DFT results

BaPb3Se4 (I4/mmm)
functional: r²SCAN+rVV10
unit cell volume: 493.1 Å³
number of atoms in the cell: 16